* BaLa₂Pt₉ [R3̄m, no. 166]: DFT-r2SCAN ωp 3.07 eV, √⟨v_F²⟩ 3.29 ×10⁵ m/s, electrical resistivity times electron MFP 18.3 ×10⁻¹⁶ Ω m², lowest plasma frequency ωp 2.28 eV, maximum Drude plasma frequency 3.40 eV, figure of merit ρλ along the optimal transport axis 15.0 ×10⁻¹⁶ Ω m²
* MnNi₄In [F4̄3m, no. 216]: DFT-r2SCAN unscreened Drude ħω_p 5.38 eV, lowest bulk plasmon energy 12.29 eV, plasmonic figure of merit −ε′/ε″ at 633 nm 0.40, solar absorptance of an opaque sample 34 %, luminous transmittance T_lum for a 10 nm thin film 26 %, average interband dielectric loss factor ε″ over the 800–2500 nm band 38
* 1T-Ta₂CS₂: PBEsol + SOC λep 0.49, proportion of the total e-ph coupling strength λ carried by the three lowest-lying branches 59 %, superconducting Tc 1.3 K, anisotropic Tc 1.4 K, McMillan Tc 1.5 K, Tc^AD 1.6 K
* Zr₂Te₄O₁₁Br₂ [P1̄, no. 2]: r2SCAN+rVV10 monolayer ionization energy 6.97 eV, electron affinity of the monolayer 3.35 eV, monolayer thickness between outermost atomic centers 8.06 Å, d_interlayer (bulk) 8.25 Å, min. interlayer contact length 3.36 Å
* K₂Pt [Fm3̄m, no. 225], mobile electrons: HSE06 + SOC Seebeck coefficient (1e+18 cm⁻³ doping, 600 K) -612 μV K⁻¹, Seebeck coefficient (1e+19 cm⁻³ doping, 600 K) -414 μV K⁻¹, Seebeck coefficient (1e+20 cm⁻³ doping, 600 K) -223 μV K⁻¹, Seebeck coefficient (1e+21 cm⁻³ doping, 600 K) -83 μV K⁻¹
* monoclinic ZrO₂ [P2₁/c, no. 14], substitutional Ga on the Zr site, in the growth that favours it most: r2SCAN with HSE06 band edges (remark: further charges may be stable) defect formation energy E^f for a mid-gap Fermi level 1.01 eV
* SrPdO(PO₄) [C2/c, no. 15]: DFT-r2SCAN interband part of Im ε(ω) at a photon energy of 0.5 eV 5.9, interband part of Im ε(ω) at a photon energy of 0.75 eV 4.3, interband part of Im ε(ω) at a photon energy of 1 eV 1.8, interband part of Im ε(ω) at a photon energy of 1.25 eV 0.77, interband part of Im ε(ω) at a photon energy of 1.5 eV 1.1, interband part of Im ε(ω) at a photon energy of 2 eV 0.59
* Li₂HfZrIr₂Ge₂ [P4̄m2, no. 115]: DFT-r2SCAN energy above the ground-state hull 0.0 meV atom⁻¹, cohesive energy (E_coh) 5.47 eV/atom, crystal density 11.14 g cm⁻³, formation energy with SOC -0.812 eV/atom
* Mg₃NpN₄ [I4/mmm, no. 139]: DFT-r2SCAN splitting between the top valence band and the next same-spin band 0.21 eV
* Y(SH)S [P2₁/m, no. 11]: DFT-r2SCAN cell volume per atom 19.2 Å3/atom
* Ba₄HfRu₃O₁₂ [R3̄m, no. 166]: DFT-r2SCAN root mean square atomic displacement (O, ∥ c, 298 K) 0.089 Å, rms displacement of O perpendicular to c at 298 K 0.090 Å
* Sr₂PdAu₃Ga₄ [P4̄m2, no. 115]: DFT-r2SCAN volume-normalized absorption cross section of a small nanosphere in water (400–700 nm) 26 μm²/μm³, volume-normalized absorption cross section of a small nanosphere in water (700–1350 nm) 4.1 μm²/μm³
* Bi2Te3-type In2Te3 [R-3m], In 3d core level, reference: indium, in space group 139: DFT-r2SCAN XPS binding energy referenced to EF 443.99 eV, ΔBE 0.09 eV, initial-state contribution to the binding energy shift -0.16 eV, relaxation contribution to the binding energy shift 0.25 eV
* CdHfSiO₅ [C2/c, no. 15]: DFT-r2SCAN main component Vzz of the EFG tensor at Si 1.04 ×10²¹ V/m², EFG asymmetry (Si) 0.86
* Ba₂MgSnS₅ [Cmc2₁, no. 36]: r2SCAN+rVV10 and r2SCAN highest longitudinal piezoelectric constant e 0.43 C/m², longitudinal piezoelectric d constant maximised over direction 9.8 pC/N, highest shear-mode piezoelectric charge coefficient 21.3 pC/N, hydrostatic charge coefficient dh (absolute value) 4.0 pC/N, longitudinal piezoelectric g constant maximised over direction 82.0 mV m/N, largest squared thickness coupling factor 1.8 %
* HgInAlTe₂Se₂ [P1, no. 1]: r2SCAN+rVV10 conduction-band density-of-states effective mass 0.15 mₑ, NC (300 K) 1.5e+18 per cm³, energy separation between the two lowest conduction bands 0.68 eV, effective hole mass 0.41 mₑ, valence-band density-of-states effective mass 0.84 mₑ, VB effective density of states at room temperature 1.9e+19 per cm³
* Ag₃Au₄In₂ [C2/m, no. 12]: DFT-r2SCAN bulk modulus K 113 GPa
* PtTe₂ [P3̄m1, no. 164], +1% uniaxial strain along [11-20]: DFT-r2SCAN wavenumber of the lowest-lying optical phonon at the Brillouin zone centre (negative if imaginary) 106.8 cm⁻¹
* CuN₄H₁₂I₄ [C2/m, no. 12]: r2SCAN+U+rVV10 computed minimum direct band gap 1.96 eV, computed SOC-corrected band gap 1.73 eV
* BiMoO₄ [Cmcm, no. 63]: r2SCAN+U net spin moment 0.17 μB/atom
* CaIrGaAl₃ [Pmma, no. 51], 193Ir Mössbauer effect: DFT-r2SCAN iridium isomer shift referenced to metallic iridium 0.82 mm/s
* Cs3Pb2NpSe6 [C2/m]: r2SCAN+rVV10 computed band gap 0.00 eV
* Ba2Mg12Zn7 [P-6]: DFT-r2SCAN average QTAIM charge of Ba 1.12 e, average QTAIM charge of Mg 1.29 e, average QTAIM charge of Zn -2.54 e
* SrPa₂Se₅ [I4/mcm, no. 140]: r2SCAN+rVV10 mean Bader atomic volume of strontium 19.5 Å^3, mean Bader atomic volume of protactinium 19.9 Å^3, mean Bader atomic volume of selenium 29.2 Å^3
* Lu₆Ge₄O₁₇ [P2/c, no. 13], H interstitial defect, in the growth that favours it most: r2SCAN with HSE06 band edges formation energy at the VBM for charge state +1 -1.99 eV, formation energy at the VBM for charge state -1 5.39 eV
* Ca₂H₂BrI [P4mm, no. 99]: DFT-r2SCAN (remark: without LO-TO splitting) highest optical phonon frequency at Γ 1009 cm⁻¹
* D019 Co₃Mo [P6₃/mmc, no. 194]: PBEsol+DMFT long-time d-shell moment in the paramagnet (maximum over sites) 0.242 Bohr magnetons, largest instantaneous d-shell moment m_inst 1.764 Bohr magnetons, QP mass enhancement 1.521
* Y₇Cu₃ [P6₃mc, no. 186]: DFT-r2SCAN net spin moment 0.23 μB/atom
* Sr3Zn2Ga3 [Cmcm]: DFT-r2SCAN main component Vzz of the EFG tensor at Zn 5.41 ×10²¹ V/m², EFG asymmetry (Zn) 0.07, magnitude of e²qQ/h at the Zn site 16.0 MHz, highest-frequency Zn NQR line 4.78 MHz
* Ca4P6O19 [P-1], La on Ca's site, site 2i at 0.19 0.01 0.63, in the growth that favours it most: r2SCAN with HSE06 band edges defect formation energy E^f for a mid-gap Fermi level 0.58 eV
* Sr₂Ca₃Ni₂ [C2/m, no. 12]: PET-OMat-S (machine-learned potential) cell volume per atom 31.3 Å3/atom
* Zn₂Sn₂Sb₃As [C2, no. 5]: DFT-HSE06 computed minimum direct band gap 0.47 eV